First-principles data

| Crystal | Space group | Theory | Remark | Result |
|---|---|---|---|---|
| Cs4NaNp3Se8 | R-3m | r²SCAN+rVV10 | - | cohesive energy 4.18 eV/atom; states at Fermi level 0.31 per eV per atom; unenhanced Sommerfeld coefficient 11.7 mJ/(mol K²); density 5.95 g/cm³; formation energy with spin-orbit coupling -1.626 eV/atom |
| ThSi2-type yttrium disilicide (YSi2) | - | DFT-r2SCAN | - | electrons part of heat capacity 0.9 J/(mol K) |
| HfTiSn2 | P4/mmm | PBEsol+DMFT | - | electronic heat capacity coefficient γ 5.620 mJ/(mol K²) |
| a-Ge–Te–Se (31 at.% Ge, 37 at.% Te and 32 at.% Se) | - | r²SCAN+rVV10 | a learned potential made the glass | vibrational entropy at 300 K 5.27 k_B per atom; zero-point energy 24.1 meV/atom |